half-Heusler lithium zinc arsenide was studied in r2SCAN, where its ρ equals 4.75 g/cm3, its energy relative to competing phases equals -123 meV per atom and its crystal binding energy relative to isolated atoms equals 2.60 eV/atom. When it is measured, the density is 4.58 g/cm³ (zincblende). hexagonal close-packed magnesium (P = 2 GPa) was studied in PBEsol, where its relative change in volume ΔV/V_0 equals -4.694 %. Ag3FeSc3RhO9 (P3m1) was studied in r2SCAN+U (remark: the magnetic order is undecided), where its maximum on-site magnetic moment equals 3.80 μB and its net magnetization equals 0.09 T. Ba₂Sn (Fm3̄m) was studied in HSE06, where its calculated E_g (direct) equals 0.53 eV, its ρ equals 4.36 g/cm3 and its energy relative to competing phases equals 43 meV per atom. Within r2SCAN, RhSbTe (P213) is found to have a ρ of 8.73 g/cm3, an energy relative to competing phases of -68 meV per atom and a crystal binding energy relative to isolated atoms of 3.97 eV/atom. As measured, RhSbTe (pyrite type) has a density of 8.96 g/cm³ (298 K, X-ray density). Within PBEsol, KYSe₂ (R3̄m) is found to have a ρ of 4.217 g/cm3, a mean nearest-neighbor separation of 2.960 Å, a unit cell dimension a of 4.147 Å, a unit-cell edge length c of 22.68 Å and a Se-site bond length averaged over the 3 nearest neighbours of 2.859 Å. Within r2SCAN+rVV10, Rb2PbO2 (P-1) is found to have a formation energy from the elements of -1.41 eV/atom. olivine-type magnesium thioaluminate was studied in r2SCAN, of the electrons alone, where its index of refraction equals 2.229 and its refractive index anisotropy (Δn) equals 0.107.